First-principles data

With linear response in r2SCAN, we obtain for Ra2ThAu6 [P6/mmm, hexagonal] an electron-phonon coupling constant λ (r2SCAN) of 0.58.